Simulation summary

Cd4Co in Ibam was studied in PBEsol+DMFT, where its electronic specific heat coefficient equals 24.240 mJ/(mol K²).

AuHf₂Zn₂ in P4/mbm was studied in r²SCAN, where its E_hull equals 29 meV per atom, its cohesive energy of the solid equals 4.20 eV per atom, its total DOS at the Fermi energy equals 0.47 per eV per atom, its bare linear specific-heat coefficient γb equals 5.55 mJ/(mol K²), its calculated density equals 13 g/cm³ and its formation energy per atom including spin-orbit coupling equals -0.396 eV per atom.

Within PBEsol+DMFT, CoPdSi in P4/nmm is found to have an electronic specific heat coefficient of 7.152 mJ/(mol K²).

anatase O₂Ti in I4₁/amd was studied in r²SCAN, where its heat capacity Cv at 50 K equals 5.4 J/(mol K), its heat capacity Cv at 100 K equals 19.5 J/(mol K), its heat capacity Cv at 200 K equals 42.6 J/(mol K), its heat capacity Cv at 298 K equals 55.2 J/(mol K), its heat capacity Cv at 600 K equals 68.7 J/(mol K) and its heat capacity Cv at 1000 K equals 72.6 J/(mol K). Experiment gives it a heat capacity of 56.4 J/(mol K) (anatase, 298.15 K).

Ge₆Ru₇U₄ in Im3̄m was studied in r²SCAN, where its E_hull equals 0.0 meV per atom, its cohesive energy of the solid equals 5.83 eV per atom, its total DOS at the Fermi energy equals 1.12 per eV per atom, its bare linear specific-heat coefficient γb equals 44.9 mJ/(mol K²), its calculated density equals 12 g/cm³ and its formation energy per atom including spin-orbit coupling equals -0.616 eV per atom.

Within r²SCAN, AlGe₃Pd₄Y₂ in P4̄m2 is found to have an E_hull of 52 meV per atom, a cohesive energy of the solid of 4.86 eV per atom, a total DOS at the Fermi energy of 0.50 per eV per atom, a bare linear specific-heat coefficient γb of 11.8 mJ/(mol K²) and a calculated density of 7.75 g/cm³.

GeMnPt₃ in P1̄ was studied in r²SCAN, where its E_hull equals 97 meV per atom, its cohesive energy of the solid equals 5.29 eV per atom, its total DOS at the Fermi energy equals 0.28 per eV per atom, its bare linear specific-heat coefficient γb equals 3.30 mJ/(mol K²), its calculated density equals 15.44 g/cm³ and its formation energy per atom including spin-orbit coupling equals -0.427 eV per atom.

Within PET-OMat, harmonic, on a structure that the potential relaxed and DFT didn't, Ga2RuO6 in Pbcn is found to have an upper-to-lower edge frequency ratio of the lowest phonon band gap (machine-learning potential, 1 if no gap) of 1, a zero-point energy from a machine-learned potential of 67.2 meV per atom and a harmonic lattice entropy at 298 K from ML force field phonons of 160.2 J/(mol K).

La₁₂MgNi₆ in Im3̄ was studied in r²SCAN, where its E_hull equals 0.0 meV per atom, its cohesive energy of the solid equals 4.27 eV per atom, its total DOS at the Fermi energy equals 0.97 per eV per atom, its bare linear specific-heat coefficient γb equals 43.7 mJ/(mol K²) and its calculated density equals 6.29 g/cm³.

Within r²SCAN, Al₄Ca₂Ir₃Zn in P4̄m2 is found to have an E_hull of 96 meV per atom, a cohesive energy of the solid of 4.83 eV per atom, a total DOS at the Fermi energy of 0.45 per eV per atom, a bare linear specific-heat coefficient γb of 10.6 mJ/(mol K²), a calculated density of 7.59 g/cm³ and a formation energy per atom including spin-orbit coupling of -0.675 eV per atom.

Ga₃Ti₂Zn in R3̄m (on the lattice of Zr2ZnGa3) was studied in PBEsol+DMFT, where its electronic specific heat coefficient equals 12.678 mJ/(mol K²).

MnB4 in Immm was studied in r²SCAN, where its E_hull equals 12 meV per atom, its cohesive energy of the solid equals 5.82 eV per atom, its total DOS at the Fermi energy equals 0.06 per eV per atom, its bare linear specific-heat coefficient γb equals 0.70 mJ/(mol K²) and its calculated density equals 4.48 g/cm³. Measurements on MnB4 (monoclinic) find a density of 4.45 g/cm³ (theoretical density).

Within PET-OMAD, anharmonic (SCPH), at 300 K, on a structure that the potential relaxed and DFT didn't, B₆Sc₂Zn in P6/mmm (temperature: 300) is found to have a mean atomic volume at room temperature by SCPH with a machine-learned force field (MLFF) of 9.65 Å³/atom and a vibrational entropy at room temperature from SCPH with a machine-learning potential of 127.8 J/(mol K).

Within PBEsol+DMFT, Ni2AgAl3 in P4/mmm is found to have an electronic specific heat coefficient of 4.770 mJ/(mol K²).

Within r²SCAN, TiAl in Pnma is found to have a lowest q = 0 optical phonon frequency ν_opt (minus sign if imaginary) of 156.6 cm⁻¹, a mean linear expansion coefficient α at room temperature of 8.727 ppm/K, a Grüneisen parameter at room temperature of 1.398, a heat capacity Cp at room temperature of 45.06 J/(mol K) and a S at 298.15 K of 45.96 J/(mol K). Experiment gives TiAl (P4/mmm) a linear thermal expansion coefficient of 11 10⁻⁶/K (296 to 1273 K), a heat capacity of 49.24 J/(mol K) (298 K) and a standard entropy of 52.3 J/(mol K) (298 K).

Within r²SCAN, Al₈Au₄CaSi in I4/mmm is found to have an E_hull of 0.0 meV per atom, a cohesive energy of the solid of 4.05 eV per atom, a total DOS at the Fermi energy of 0.22 per eV per atom, a bare linear specific-heat coefficient γb of 7.1 mJ/(mol K²), a calculated density of 6.88 g/cm³ and a formation energy per atom including spin-orbit coupling of -0.576 eV per atom.

Al₂Pd in Fm3̄m was studied in r²SCAN, where its mean linear expansion coefficient α at room temperature equals 9.512 ppm/K, its Grüneisen parameter at room temperature equals 1.550, its heat capacity Cp at room temperature equals 70.02 J/(mol K) and its S at 298.15 K equals 85.95 J/(mol K).

Within a learned potential, harmonic, on a structure that the potential relaxed and DFT didn't, As₃Ga₅Te₃ in Pmm2 is found to have an upper-to-lower edge frequency ratio of the lowest phonon band gap (machine-learning potential, 1 if no gap) of 1, a zero-point energy from a machine-learned potential of 29.5 meV per atom and a harmonic lattice entropy at 298 K from ML force field phonons of 399 J/(mol K).

CdSb₂ in Pna2₁ was studied in PBEsol, where its lowest q = 0 optical phonon frequency ν_opt (minus sign if imaginary) equals 30.12 cm⁻¹, its mean linear expansion coefficient α at room temperature equals 5.685 ppm/K, its Grüneisen parameter at room temperature equals 0.572, its heat capacity Cp at room temperature equals 72.90 J/(mol K) and its S at 298.15 K equals 136.86 J/(mol K).

Ag₃F₆Pd in P2₁/c was studied in r²SCAN, where its heat capacity Cv at 50 K equals 84 J/(mol K), its heat capacity Cv at 100 K equals 150 J/(mol K), its heat capacity Cv at 200 K equals 207 J/(mol K), its heat capacity Cv at 298 K equals 228 J/(mol K), its heat capacity Cv at 600 K equals 243 J/(mol K) and its heat capacity Cv at 1000 K equals 247 J/(mol K).

Co₄Cr₃Fe in I4/mmm (+1.5% biaxial strain in the (001) plane) was studied in PBEsol+DMFT, where its electronic specific heat coefficient equals 42.096 mJ/(mol K²).

Cu₂Ge₂Sr in I4/mmm was studied in r²SCAN, where its S_vib(50 K) equals 21.0 J/(mol K), its S_vib(100 K) equals 67.5 J/(mol K), its S_vib(200 K) equals 139.0 J/(mol K), its S_vib(298 K) equals 185.5 J/(mol K), its S_vib(600 K) equals 271.0 J/(mol K) and its S_vib(1000 K) equals 334.0 J/(mol K).

Within r²SCAN, TiFeSb in F-43m is found to have a S_vib(50 K) of 6.0 J/(mol K), a S_vib(100 K) of 26.1 J/(mol K), a S_vib(200 K) of 64.2 J/(mol K), a S_vib(298 K) of 90.9 J/(mol K), a S_vib(600 K) of 141.3 J/(mol K) and a S_vib(1000 K) of 179.1 J/(mol K).

Y3Au2Zn2Si4 in Immm was studied in r²SCAN, where its E_hull equals 70 meV per atom, its cohesive energy of the solid equals 4.37 eV per atom, its total DOS at the Fermi energy equals 0.32 per eV per atom, its bare linear specific-heat coefficient γb equals 8.2 mJ/(mol K²), its calculated density equals 7.18 g/cm³ and its formation energy per atom including spin-orbit coupling equals -0.670 eV per atom.